First-principles data

Task: estimate the r²SCAN result for Ti3Mn3Ge2Si in P-62m, No. 189.
Answer: volume of the conventional unit cell (Z = 1) 133.6 Å³

Q: What does PET-MAD-S 1.6 (machine-learned potential) give for Ga2Al2N3P in Pm, No. 6?
A: The volume of the conventional unit cell is 102.3 Å³ and the number of formula units Z is 1.

Task: estimate the r²SCAN result for RbBiSTe in R3m.
Answer: unit-cell volume (hexagonal axes, 12 atoms) 404.8 Å³ and volume per atom 33.73 Å³

Task: estimate the HSE result for CoNiAu2Sn8 in I4/mmm, No. 139.
Answer: unit-cell volume 534.6 Å³, number of atoms in the cell 24 and volume per atom 22.28 Å³

Task: estimate the r²SCAN result for bcc Mo.
Answer: unit cell volume 31.25 Å³ and number of atoms in the cell 2

Q: What does PBE0 give for LaB6 in Pm-3m, No. 221?
A: The cell volume (7 atoms) is 70.91 Å³.

Q: What does PBE+U give for Li14Mn2O9 in P-3, No. 147?
A: The volume of the unit cell is 242.2 Å³, the number of atoms in the cell is 25 and the volume per atom is 9.690 Å³.

Q: What does rMS-RPBEl give for Co2Zn2Ge in P-3m1, No. 164?
A: The volume of the conventional unit cell is 66.76 Å³, the number of atoms in the cell is 5 and the volume per atom is 13.35 Å³.

Q: What does r²SCAN give for Ta2O5 in Cmcm, No. 63?
A: The volume of the conventional unit cell (28 atoms) is 393.1 Å³.

Q: What does HISS+SOC give for La5ScRh2Zn4 in I4mm?
A: The volume of the conventional unit cell is 587.3 Å³ and the number of atoms in the cell is 24.

Task: estimate the GGA-PBEsol result for Mn4NiAl5 in P4/mmm, No. 123.
Answer: unit-cell volume (10 atoms) 125.0 Å³ and volume per atom 12.50 Å³

Q: What does r²SCAN give for langasite-type La3Zn3Ge2SbO14?
A: The conventional cell volume (23 atoms) is 314.6 Å³ and the volume per atom is 13.68 Å³.

Q: What does HSE give for Sr2AlTaN4 in I-4?
A: The cell volume V (Z = 2) is 249.6 Å³.

Q: What does PET-OMat-S (machine-learned potential) give for MoRh in P4/mmm, No. 123?
A: The unit cell volume is 29.47 Å³, the number of atoms in the cell is 2 and the volume per atom is 14.73 Å³.

Task: estimate the r²SCAN result for BaRhGe in P4/nmm, No. 129.
Answer: cell volume V 176.9 Å³ and number of atoms in the cell 6

Task: estimate the r²SCAN result for TaNb3AsP3 in Cm, No. 8.
Answer: cell volume (16 atoms) 260.6 Å³ and volume per atom 16.29 Å³

Task: estimate the GGA-PBEsol result for Ni5Cu4 in I4/mmm.
Answer: unit cell volume (18 atoms) 193.0 Å³

Q: What does r²SCAN+D3(BJ) give for C6H4N2O4 in P21/c?
A: The volume of the conventional unit cell (Z = 2) is 324.5 Å³.

Task: estimate the MACE-MPA-0 (machine-learned potential) result for Sc2Ag3Ga2 in Cmmm, No. 65.
Answer: unit cell volume (Z = 2) 260.1 Å³ and volume per atom 18.58 Å³

Task: estimate the GGA-PBE result for rock-salt SiC in Fm-3m, No. 225.
Answer: unit cell volume (8 atoms) 66.78 Å³

Task: estimate the GGA-PBE result for Zn4Sb2S in P4/mmm, No. 123.
Answer: cell volume V 162.8 Å³, number of atoms in the cell 7 and volume per atom 23.25 Å³

Q: What does r²SCAN give for Hf2Pd2Tl in P4/mbm, No. 127?
A: The unit cell volume is 191.6 Å³ and the number of atoms in the cell is 10.

Q: What does DFT-LDA give for VI2 in P-3m1, No. 164?
A: The volume of the unit cell (3 atoms) is 89.57 Å³ and the volume per atom is 29.86 Å³.

Q: What does HSE give for Cs2O in R-3m, No. 166?
A: The unit cell volume (hexagonal axes, Z = 3) is 339.5 Å³.

Q: What does WC give for Sn2Si in P3m1, No. 156?
A: The cell volume is 176.2 Å³ and the number of formula units Z is 2.

Q: What does vdW-DF-C09 give for face-centered cubic Rh?
A: The cell volume V (4 atoms) is 54.53 Å³ and the volume per atom is 13.63 Å³.

Task: estimate the PET-MAD-S 1.6 (machine-learned potential) result for Mg2Hg3STe4 in Cm, No. 8.
Answer: cell volume 648.8 Å³ and number of formula units Z 2

Task: estimate the mBEEF result for NiGaSe2 in P-4m2, No. 115.
Answer: volume of the conventional unit cell 84.10 Å³ and number of atoms in the cell 4

Task: estimate the r²SCAN result for La3AuIn2 in P4/mmm, No. 123.
Answer: unit cell volume (Z = 1) 177.3 Å³

Q: What does r²SCAN give for LiLa2Ga in Fm-3m?
A: The unit-cell volume (Z = 4) is 439.8 Å³.

Task: estimate the DFT-LDA result for Sb3AlPAs3 in R3m, No. 160.
Answer: volume of the unit cell (hexagonal axes) 676.6 Å³, number of formula units Z 3 and volume per atom 28.19 Å³

Task: estimate the r²SCAN result for InGa2AlS6 in C2/c, No. 15.
Answer: conventional cell volume (40 atoms) 815.8 Å³ and volume per atom 20.39 Å³